Simulation summary

Crystal	Symmetry	Theory	Elastic Debye temperature [K]
Pd$_{2}$CuAl	I4/mmm, #139	DFT (PBEsol)	365.4